Sr3SiO [Pnma, orthorhombic], -1.2% biaxial strain parallel to (001) by r2SCAN → effective mass of electrons 0.17 m_0
Zn2CdMgS4 [R3m, rhombohedral], +1.5% biaxial strain parallel to (0001) by LDA → effective mass of electrons 0.16 m_0
VTaAg6S8 [P-4m2, tetragonal] by r2SCAN+rVV10 → effective mass of electrons 4.90 m_0
CaMn2Bi2 [P21/m] by r2SCAN → effective mass of electrons 0.93 m_0
C6H8As2 [P2_1/c, monoclinic], under an applied pressure of 2 GPa by HLE17 → effective mass of electrons 0.45 m_0
Cd2GeBr6 [P-31m, trigonal] by r2SCAN+rVV10 → effective mass of electrons 0.42 m_0
Rb2ThRe2N6 [C2/m] by r2SCAN → effective mass of electrons 0.84 m_0
CdMg3RbP3 [Pmm2, orthorhombic] by LDA → effective mass of electrons 0.37 m_0